DFT results

Zr$_{3}$O$_{3}$N$_{2}$ (space group Cmcm, No. 63), electron carriers by r²SCAN+SOC => Seebeck coefficient α for a doping density of 1e+18/cm³ at 300 K -563 μV/K, Seebeck coefficient α for a doping density of 1e+19/cm³ at 300 K -366 μV/K, Seebeck coefficient α for a doping density of 1e+20/cm³ at 300 K -185 μV/K, Seebeck coefficient α for a doping density of 1e+21/cm³ at 300 K -59 μV/K
AuSrBaN (space group Cmcm, No. 63), electron carriers by HSE06+SOC => Seebeck coefficient α for a doping density of 1e+18/cm³ at 300 K -75 μV/K, Seebeck coefficient α for a doping density of 1e+19/cm³ at 300 K -247 μV/K, Seebeck coefficient α for a doping density of 1e+20/cm³ at 300 K -107 μV/K
olivine-type ScLiGeO$_{4}$, hole carriers by r²SCAN+SOC => Seebeck coefficient α for a doping density of 1e+18/cm³ at 300 K 695 μV/K, Seebeck coefficient α for a doping density of 1e+19/cm³ at 300 K 497 μV/K, Seebeck coefficient α for a doping density of 1e+20/cm³ at 300 K 302 μV/K, Seebeck coefficient α for a doping density of 1e+21/cm³ at 300 K 132 μV/K
CdBiS$_{2}$Br (space group C2/m, No. 12), electron carriers by r²SCAN+SOC => Seebeck coefficient α for a doping density of 1e+18/cm³ at 300 K -534 μV/K, Seebeck coefficient α for a doping density of 1e+19/cm³ at 300 K -338 μV/K, Seebeck coefficient α for a doping density of 1e+20/cm³ at 300 K -163 μV/K, Seebeck coefficient α for a doping density of 1e+21/cm³ at 300 K -28 μV/K
Mg3CdO4 (space group Pmn21), electrons by HSE06+SOC => Seebeck coefficient α for a doping density of 1e+18/cm³ at 300 K -358 μV/K, Seebeck coefficient α for a doping density of 1e+19/cm³ at 300 K -172 μV/K, Seebeck coefficient α for a doping density of 1e+20/cm³ at 300 K -50 μV/K
tetragonal TmAgTe₂, hole carriers by r²SCAN+SOC (remark: The undoped crystal's own electrons and holes change the coefficient by 10 μV/K or more up to 10¹⁸ per cm³ at 900 K, and the second set's often at heavier doping and lower temperature too. Those values hang on the gap, and on giving electrons and holes the same relaxation time. r2SCAN usually makes a gap too narrow. In the DFT code and without spin-orbit coupling, HSE06 gives these bands a gap of 1.40 eV) => Seebeck coefficient α for a doping density of 1e+18/cm³ at 300 K 393 μV/K, Seebeck coefficient α for a doping density of 1e+19/cm³ at 300 K 219 μV/K, Seebeck coefficient α for a doping density of 1e+20/cm³ at 300 K 96 μV/K, Seebeck coefficient α for a doping density of 1e+21/cm³ at 300 K 34 μV/K
BaCa6O(PO4)4 (space group R-3m), holes by HSE06+SOC (remark: The holes are so heavy that they may hop rather than move in bands, which the calculation assumes) => Seebeck coefficient α for a doping density of 1e+18/cm³ at 300 K 813 μV/K, Seebeck coefficient α for a doping density of 1e+19/cm³ at 300 K 614 μV/K, Seebeck coefficient α for a doping density of 1e+20/cm³ at 300 K 415 μV/K, Seebeck coefficient α for a doping density of 1e+21/cm³ at 300 K 211 μV/K
CuCaN (space group P4$_{2}$/mmc, No. 131), electron carriers by r²SCAN+SOC (remark: The undoped crystal's own electrons and holes change the coefficient by 10 μV/K or more up to 10¹⁹ per cm³ at 600 K and up to 10²⁰ at 900 K, and the second set's often at heavier doping and lower temperature too. Those values hang on the gap, and on giving electrons and holes the same relaxation time. r2SCAN usually makes a gap too narrow. HSE06 gives these bands a gap of 1.36 eV) => Seebeck coefficient α for a doping density of 1e+18/cm³ at 300 K -434 μV/K, Seebeck coefficient α for a doping density of 1e+19/cm³ at 300 K -281 μV/K, Seebeck coefficient α for a doping density of 1e+20/cm³ at 300 K -150 μV/K, Seebeck coefficient α for a doping density of 1e+21/cm³ at 300 K -27 μV/K